Simulation summary

Ni₃Co₃FeMn [Amm2]; DFT-r2SCAN (remark: another spin order may be lower); magnetic moment 13.46 μB per formula unit
ScZn₂KSe₄ [P3̄m1]; DFT-HSE06; magnetic moment 0.00 μB per formula unit
FeLuSi [Pnma]; DFT-r2SCAN; magnetic moment 0.00 μB per formula unit
NpRbF₆ [Fm3̄m]; DFT-r2SCAN (remark: the magnetic order is undecided); magnetic moment 2.0 μB per formula unit
Zr3TeO8 [P-1]; DFT-r2SCAN; magnetic moment 0.00 μB per formula unit
CoFe₇ [Im3̄m]; DFT-r2SCAN; magnetic moment 20.19 μB per formula unit
RuSrBa₂O₆ [R3̄]; DFT-HSE06 (remark: not the ground state); magnetic moment 2.0 μB per formula unit
CeCoGe2 [Cmcm]; DFT-r2SCAN; magnetic moment 0.00 μB per formula unit
VMn₃Ag₃Te₈ [R3̄m]; PBEsol+SOC (remark: another spin order may be lower); magnetic moment 13.15 μB per formula unit
ScP2 [Pnma]; DFT-r2SCAN; magnetic moment 0.00 μB per formula unit
palladium monosulfide [P4₂/mmc]; DFT-r2SCAN; magnetic moment 0.00 μB per formula unit
Ag₃TeBr [R32]; r²SCAN+rVV10; magnetic moment 0.00 μB per formula unit
CuTl₂CsBr₅ [I422]; r²SCAN+U+rVV10; magnetic moment 0.00 μB per formula unit
LaPb₂NaSe₄ [I4/mmm]; DFT-HSE06; magnetic moment 0.00 μB per formula unit
AlGa₂Sr₈ [C2/m]; DFT-r2SCAN; magnetic moment 0.98 μB per formula unit
nickelous chloride [C2/m]; DFT (LDA) (remark: not the ground state); magnetic moment 0.00 μB per formula unit
RuBi₂O₆ [C2/m]; DFT-r2SCAN; magnetic moment 0.00 μB per formula unit
NaCrVO4 [Pnma]; PBE+U (remark: another spin order may be lower); magnetic moment 4.00 μB per formula unit
Ru₂Tm₂Pr₃ [C2/c]; DFT-r2SCAN (remark: 4f moments left out); magnetic moment 0.00 μB per formula unit
La₂BaBC₂O [Cmcm]; DFT-r2SCAN; magnetic moment 0.00 μB per formula unit
Ru₂TiP₃ [Pnma]; r²SCAN+rVV10; magnetic moment 0.00 μB per formula unit
Ru₄GeSi [P6̄m2]; DFT-PBEsol (remark: another spin order may be lower); magnetic moment 1.15 μB per formula unit
CrScF₆ [R3̄]; DFT-r2SCAN; magnetic moment 0.00 μB per formula unit
OH3F [R3m]; DFT-PBE; magnetic moment 0.00 μB per formula unit